Calculated properties

1. GaRuLa (Pnma): r2SCAN colour CIELAB (L*) 77, colour CIELAB (a*) 1, colour CIELAB (b*) -1, colour CIELAB (C*) 1
2. α-Zr (P63/mmc): PBE0 elastic constant C33 177 GPa, elastic constant C44 55.5 GPa, elastic constant C66 56.5 GPa [experiment: C33 164.8 GPa (hcp, single crystal, 298 K), C44 32 GPa (hcp, single crystal, 298 K), C66 35.5 GPa (hexagonal, single crystal, 298 K)]
3. HfLi4S4 (I-42m): PBEsol formation energy -1.35 eV per atom
4. Na2Sb5O3S2C2N2F9 (P-1): HSE06 computed band gap 4.06 eV
5. Hg4STe3 (P-43m): SevenNet-l3i5+D3(BJ) (machine-learned potential) (remark: without LO-TO splitting) highest zone-center phonon frequency 212 cm⁻¹
6. Ca2Ba13 (P-1): r2SCAN bulk modulus 9 GPa
7. Y3Ni2PdAl3 (P-62m): r2SCAN reflectance (450 nm) 53 %, reflectance (550 nm) 50 %, reflectance (633 nm) 51 %, reflectance (650 nm) 50 %
8. SnNi (P63/mmc): BEEF-vdW lowest optical phonon at the zone centre (negative if imaginary) 126.6 cm⁻¹
9. Zn3AuY3 (Imm2): r2SCAN electrons per atom (filled shells, Y 4d) 2.3, band centre from the Fermi level (filled shells, Y 4d) -1.74 eV, electrons per atom (filled shells, Au 5d) 9.6, band centre from the Fermi level (filled shells, Au 5d) -5.14 eV, electrons per atom (filled shells, Zn 3d) 9.9, band centre from the Fermi level (filled shells, Zn 3d) -7.27 eV
10. Zr3Ca2O8 (C2/m), Ca vacancy, in the growth that favours it most: r2SCAN with HSE06 band edges (remark: further charges may be stable) formation energy with Fermi level at valence band top (charge +3) 1.55 eV, formation energy with Fermi level at valence band top (charge +2) 2.72 eV, formation energy with Fermi level at valence band top (charge +1) 4.17 eV, formation energy with Fermi level at valence band top (charge 0) 5.47 eV, formation energy with Fermi level at valence band top (charge -1) 6.16 eV, formation energy with Fermi level at valence band top (charge -2) 7.61 eV
11. GaK3O3 (C2/m): HSE06 computed band gap 4.33 eV
12. orthorhombic CdP2: r2SCAN band gap's slope at 300 K (by thermal expansion) -0.01 meV/K, band gap's zero point shift (by thermal expansion) -1 meV, band gap's shift at 300 K (by thermal expansion) -2 meV
13. RhSc2As2 (P63/mmc): r2SCAN states at the Fermi level per eV per atom of its element (Sc 3d) 0.28, states at the Fermi level per eV per atom of its element (Rh 4d) 0.27, states at the Fermi level per eV per atom of its element (As 4s) 0.005, states at the Fermi level per eV per atom of its element (As 4p) 0.18
14. AlInHgTe4 (I-4): PBEsol elastic Debye temperature 160.2 K
15. MoBaO4 (C2/m), (001) facet, top layer BaO2 (out of BaO3), then 2 O, from the bulk band edges: HSE06 surface ionization energy 7.37 eV
16. Cu2BaS2 (P21/c): r2SCAN shear modulus 19 GPa, Young's modulus 51 GPa
17. cubic Y3KF10: HSE06 computed least direct gap 9.16 eV, computed band gap with spin-orbit coupling 9.15 eV
18. TiO2 (101) (P42/mnm) with a NbIr3 (111) (Pm-3m) overlayer: r2SCAN+rVV10 shortest distance across 1.95 Å, interface dipole 0.32 eV
19. U3ThS4 (Cmmm): r2SCAN volume 22.4 Å³ per atom
20. monoclinic Y2O3 (C2/m), Se substituting for O (site 5 of 5), 1 in 18: HSE06 mean distance from the doped site to its 5 nearest neighbours 2.765 Å, change in volume per atom 5.225 %
21. ZrMnSr2O6 (Fm-3m): r2SCAN+U bulk over shear modulus 1.63, longitudinal sound speed 7.64 km/s, transverse sound speed 4.44 km/s, mean sound speed 4.93 km/s, Debye temperature 634 K, minimum lattice thermal conductivity 1.7 W/(m K)
22. Cs3SbS4·H2O (P21/c), (100) facet, top layer S, then Cs: r2SCAN+rVV10 computed gap at face 2.48 eV
23. Ga4Cu3MgCa2 (P-4m2): r2SCAN reflectance (450 nm) 48 %, reflectance (550 nm) 77 %, reflectance (633 nm) 77 %, reflectance (650 nm) 76 %
24. ordered Nb2Ga0.5Al0.5 (P4/mcc): r2SCAN shear modulus 105 GPa, Young's modulus 262 GPa, Poisson ratio 0.25, density 7.53 g/cm³, hydrostatic bulk modulus 172 GPa, universal anisotropy index 0.22